First-principles data

Mn7SiO12 (space group I41/acd) | r2SCAN+U | mean atoms-in-molecules (AIM) basin volume for Mn: 8.5 Å^3 | mean atoms-in-molecules (AIM) basin volume for Si: 2.7 Å^3 | mean atoms-in-molecules (AIM) basin volume for O: 12.4 Å^3
Ga₃Ba₂Ge₅ (space group P-4m2, no. 115) | DFT-r2SCAN | mean atoms-in-molecules (AIM) basin volume for Ba: 26.1 Å^3 | mean atoms-in-molecules (AIM) basin volume for Ga: 21.3 Å^3 | mean atoms-in-molecules (AIM) basin volume for Ge: 23.1 Å^3
MgTl₃Li₃Cl₈ (space group R-3m, no. 166) | r2SCAN+rVV10 | mean atoms-in-molecules (AIM) basin volume for Li: 3.7 Å^3 | mean atoms-in-molecules (AIM) basin volume for Tl: 29.5 Å^3 | mean atoms-in-molecules (AIM) basin volume for Mg: 5.6 Å^3 | mean atoms-in-molecules (AIM) basin volume for Cl: 30.4 Å^3
Na2CoGaO4 (space group R-3m) | r2SCAN+U | mean atoms-in-molecules (AIM) basin volume for Na: 7.3 Å^3 | mean atoms-in-molecules (AIM) basin volume for Co: 7.7 Å^3 | mean atoms-in-molecules (AIM) basin volume for Ga: 7.0 Å^3 | mean atoms-in-molecules (AIM) basin volume for O: 12.1 Å^3
C10H11NO2 (space group P21) | r2SCAN+rVV10 | mean atoms-in-molecules (AIM) basin volume for C: 8.4 Å^3 | mean atoms-in-molecules (AIM) basin volume for H: 6.2 Å^3 | mean atoms-in-molecules (AIM) basin volume for O: 15.5 Å^3 | mean atoms-in-molecules (AIM) basin volume for N: 22.8 Å^3
Ir₃La₃Si (space group C2/m, no. 12) | DFT-r2SCAN | mean atoms-in-molecules (AIM) basin volume for La: 22.0 Å^3 | mean atoms-in-molecules (AIM) basin volume for Ir: 27.7 Å^3 | mean atoms-in-molecules (AIM) basin volume for Si: 12.3 Å^3
CrMg₂Lu₃S₈ (space group R-3m, no. 166) | DFT-r2SCAN | mean atoms-in-molecules (AIM) basin volume for Lu: 13.5 Å^3 | mean atoms-in-molecules (AIM) basin volume for Mg: 6.7 Å^3 | mean atoms-in-molecules (AIM) basin volume for Cr: 10.4 Å^3 | mean atoms-in-molecules (AIM) basin volume for S: 31.0 Å^3
Sr6Ag5 (space group Immm) | DFT-r2SCAN | mean atoms-in-molecules (AIM) basin volume for Sr: 23.7 Å^3 | mean atoms-in-molecules (AIM) basin volume for Ag: 42.7 Å^3
TiNi5Al2 (space group I4/mmm) | DFT-r2SCAN | mean atoms-in-molecules (AIM) basin volume for Ti: 9.1 Å^3 | mean atoms-in-molecules (AIM) basin volume for Ni: 14.5 Å^3 | mean atoms-in-molecules (AIM) basin volume for Al: 5.6 Å^3
Pu₄RbO₁₂ (space group P-1, no. 2) | r2SCAN+U | mean atoms-in-molecules (AIM) basin volume for Rb: 20.9 Å^3 | mean atoms-in-molecules (AIM) basin volume for Pu: 15.2 Å^3 | mean atoms-in-molecules (AIM) basin volume for O: 16.7 Å^3
NiNbB₃ (space group Cmcm, no. 63) | DFT-r2SCAN | mean atoms-in-molecules (AIM) basin volume for Nb: 10.9 Å^3 | mean atoms-in-molecules (AIM) basin volume for Ni: 9.8 Å^3 | mean atoms-in-molecules (AIM) basin volume for B: 7.8 Å^3
YNa₂Cl₅ (space group Cmcm, no. 63) | r2SCAN+rVV10 | mean atoms-in-molecules (AIM) basin volume for Na: 9.5 Å^3 | mean atoms-in-molecules (AIM) basin volume for Y: 14.2 Å^3 | mean atoms-in-molecules (AIM) basin volume for Cl: 36.0 Å^3
Nb₇P₄ (space group C2/m, no. 12) | DFT-r2SCAN | mean atoms-in-molecules (AIM) basin volume for Nb: 14.6 Å^3 | mean atoms-in-molecules (AIM) basin volume for P: 17.7 Å^3
zinc-blende gallium(III) nitride | DFT-r2SCAN | mean atoms-in-molecules (AIM) basin volume for Ga: 9.3 Å^3 | mean atoms-in-molecules (AIM) basin volume for N: 13.5 Å^3
Sr3Pd7Au2 (space group R-3m) | DFT-r2SCAN | mean atoms-in-molecules (AIM) basin volume for Sr: 18.0 Å^3 | mean atoms-in-molecules (AIM) basin volume for Pd: 20.4 Å^3 | mean atoms-in-molecules (AIM) basin volume for Au: 21.1 Å^3
AlInMgF₆ (space group P312, no. 149) | DFT-r2SCAN | mean atoms-in-molecules (AIM) basin volume for Mg: 4.5 Å^3 | mean atoms-in-molecules (AIM) basin volume for In: 31.4 Å^3 | mean atoms-in-molecules (AIM) basin volume for Al: 3.0 Å^3 | mean atoms-in-molecules (AIM) basin volume for F: 15.6 Å^3
ZnLa₂Se₄ (space group P2₁/m, no. 11) | r2SCAN+rVV10 | mean atoms-in-molecules (AIM) basin volume for La: 22.0 Å^3 | mean atoms-in-molecules (AIM) basin volume for Zn: 13.2 Å^3 | mean atoms-in-molecules (AIM) basin volume for Se: 31.7 Å^3
BaSbO2F (space group Cmcm) | DFT-r2SCAN | mean atoms-in-molecules (AIM) basin volume for Ba: 25.2 Å^3 | mean atoms-in-molecules (AIM) basin volume for Sb: 20.4 Å^3 | mean atoms-in-molecules (AIM) basin volume for O: 14.3 Å^3 | mean atoms-in-molecules (AIM) basin volume for F: 19.1 Å^3
C₁₄H₁₄BrFO (space group P1, no. 1) | r2SCAN+rVV10 | mean atoms-in-molecules (AIM) basin volume for C: 9.5 Å^3 | mean atoms-in-molecules (AIM) basin volume for H: 6.4 Å^3 | mean atoms-in-molecules (AIM) basin volume for O: 18.4 Å^3 | mean atoms-in-molecules (AIM) basin volume for Br: 35.3 Å^3 | mean atoms-in-molecules (AIM) basin volume for F: 14.9 Å^3
SrCa₃C₄O₁₂ (space group R32, no. 155) | DFT-r2SCAN | mean atoms-in-molecules (AIM) basin volume for Sr: 17.8 Å^3 | mean atoms-in-molecules (AIM) basin volume for Ca: 12.1 Å^3 | mean atoms-in-molecules (AIM) basin volume for C: 3.3 Å^3 | mean atoms-in-molecules (AIM) basin volume for O: 16.1 Å^3
LaCrAs₂O₈ (space group P-3m1, no. 164) | r2SCAN+U | mean atoms-in-molecules (AIM) basin volume for La: 18.8 Å^3 | mean atoms-in-molecules (AIM) basin volume for Cr: 7.8 Å^3 | mean atoms-in-molecules (AIM) basin volume for As: 7.5 Å^3 | mean atoms-in-molecules (AIM) basin volume for O: 15.3 Å^3
C₃₄H₁₈O₂ (space group C2, no. 5) | r2SCAN+rVV10 | mean atoms-in-molecules (AIM) basin volume for C: 10.6 Å^3 | mean atoms-in-molecules (AIM) basin volume for H: 6.5 Å^3 | mean atoms-in-molecules (AIM) basin volume for O: 19.5 Å^3
Cs₂PdS₂O₈ (space group P-1, no. 2) | DFT-r2SCAN | mean atoms-in-molecules (AIM) basin volume for Cs: 37.0 Å^3 | mean atoms-in-molecules (AIM) basin volume for Pd: 19.2 Å^3 | mean atoms-in-molecules (AIM) basin volume for S: 3.6 Å^3 | mean atoms-in-molecules (AIM) basin volume for O: 16.6 Å^3
LaTe (lanthanum monotelluride) (space group P6₃/mmc, no. 194) | r2SCAN+rVV10 | mean atoms-in-molecules (AIM) basin volume for La: 27.0 Å^3 | mean atoms-in-molecules (AIM) basin volume for Te: 40.8 Å^3